r2SCAN+U run on MgMnO2 (Pmmn) finished: electron density of states mass = 0.35 m_e, effective density of conduction states at 300 K = 5.1e+18 per cm³, distance to the next conduction band of its spin = 1.41 eV, hole mass = 2.5 m_e, hole density of states mass = 5.2 m_e, effective density of valence states at 300 K = 3e+20 per cm³
r2SCAN meta-GGA run on Li3TbY2S6 (C2/m) finished: electron density of states mass = 1.2 m_e, effective density of conduction states at 300 K = 3.4e+19 per cm³, distance to the next conduction band = 0.61 eV, hole mass = 0.97 m_e, hole density of states mass = 2.7 m_e, effective density of valence states at 300 K = 1.1e+20 per cm³
r2SCAN+rVV10 run on rhombohedral dibismuth triselenide (Bi2Se3) (R-3c, #167) finished: electron density of states mass = 1.2 m_e, effective density of conduction states at 300 K = 3.4e+19 per cm³, distance to the next conduction band = 0.46 eV, hole mass = 0.28 m_e, hole density of states mass = 0.43 m_e, effective density of valence states at 300 K = 7.1e+18 per cm³; vs lab value: Bi2Se3 (R-3m): hole mass = 0.12 m_e
r2SCAN meta-GGA run on Lu2Sn2O7 (Fd-3m) finished: electron density of states mass = 0.34 m_e, effective density of conduction states at 300 K = 4.9e+18 per cm³, distance to the next conduction band = 1.97 eV, hole mass = 1.9 m_e, hole density of states mass = 4.8 m_e, effective density of valence states at 300 K = 2.6e+20 per cm³